First-principles data

crystal  symmetry  system  functional  remark  result
AlHg2KSe4  I222  -  r2SCAN+rVV10  -  occupied Se 4p band centre relative to the VBM -1.77 eV
In2Pt9W  P4/mmm  -  r2SCAN  -  bulk modulus B 235 GPa
Ba6Te3SeS2  C2/m  v_Se defect  r2SCAN+rVV10 with HSE06 band edges  further charges may be stable  photoluminescence linewidth at 300 K for recombination of a conduction-band electron with the defect in charge state +2 0.33 eV
Tl2PdEu  Cmcm  -  r2SCAN  -  Pd–Tl nearest-neighbor distance 2.88 Å; Eu–Pd nearest-neighbor distance 3.10 Å
Y2Sc2O  P4/mmm  -  r2SCAN  metallic, and in good metals electrons carry most of the heat  electronic heat conductivity λe at 300 K by the Wiedemann–Franz–Lorenz law 12 W/m-K; B/G ratio 1.50; longitudinal wave speed cL 5.51 km/s; transverse wave speed cT 3.27 km/s; Debye velocity 3.62 km/s; Debye characteristic temperature 386 K; minimum phonon thermal conductivity 0.86 W/m-K
CdYCsSe3  Cmcm  In_Cd defect  r2SCAN+rVV10 with HSE06 band edges  -  no. of unpaired e⁻ (charge +1) 0.00; no. of unpaired e⁻ (charge 0) 1; no. of unpaired e⁻ (charge -1) 0.00
SnGaZnSb3  Cc  -  r2SCAN+rVV10  -  crystal density 5.68 g cm⁻³; energy relative to competing phases 6 meV per atom; atomization energy per atom 2.88 eV per atom
Ni2O3 (nickel sesquioxide)  R-3c  (0001) face  r2SCAN  -  surface energy per unit area 0.90 J/m²
Pd5In  C2/m  -  r2SCAN  -  imaginary part of the dielectric constant due to interband transitions at 0.5 eV 87; imaginary part of the dielectric constant due to interband transitions at 0.75 eV 56; imaginary part of the dielectric constant due to interband transitions at 1 eV 38; imaginary part of the dielectric constant due to interband transitions at 1.25 eV 30; imaginary part of the dielectric constant due to interband transitions at 1.5 eV 24; imaginary part of the dielectric constant due to interband transitions at 2 eV 17
FeSc3Y  Pm-3m  -  r2SCAN  -  logarithmic derivative of the magnetic moment with respect to volume 6.60; bulk modulus −V(∂P/∂V) 55.3 GPa
AlNaCs2Br6  P-3m1  -  r2SCAN+rVV10 shifted to the HSE06 gap  -  refractive index perpendicular to the c axis at 589 nm 1.81; refractive index for 589 nm light polarised parallel to the c-axis 1.80
Mg2MoS5  Cmcm  at 15 GPa  PBEsol  -  crystal density 4.030 g cm⁻³; nearest-neighbor distance averaged over all atoms 2.316 Å; average distance from the S site to its first coordination shell 2.406 Å